Simulation summary

Crystal; Symmetry; Method; Average QTAIM charge of Ag [e]; Average QTAIM charge of Zn [e]; Average QTAIM charge of Al [e]
Ag2Zn5Al; Pbam, No. 55; r2SCAN; -0.51; 0.03; 0.87